First-principles data

Calculations on CoAlGe [Imma] with vdW-DF3-opt2 (remark: doubtful: it includes the strain energy of another functional's geometry) yield a total-energy difference E − E(ordered P4/nmm) of -20.76 meV per atom.